DFT results

Formula; Space group; System; Functional; Sommerfeld coefficient γ [mJ/(mol K²)]
MnFe2Hf3Sb6; No. 162; -; PBEsol+DMFT; 21.94
WFe2Ni; No. 123; external pressure of 7.5 GPa; PBEsol+DMFT; 18.880
Ti2ZrMoS8; P2/m; -0.75% uniaxial strain along [100]; PBEsol+DMFT; 19.14
Nb2MoGa2; No. 127; (100) surface, film thickness 10.1 Å; PBEsol+DMFT; 10.225
SrRhGa; No. 129; (001) plane strained biaxially by +1.5%; PBEsol+DMFT; 1.866
Sc2V2O7; No. 12; -; PBEsol+DMFT; 140.1
TiNb2Mn3; P4/mmm; +3.6% uniaxial strain along [001]; PBEsol+DMFT; 18.918
V4In2CN; No. 164; (10-10) surface, film thickness 7.8 Å; PBEsol+DMFT; 31.376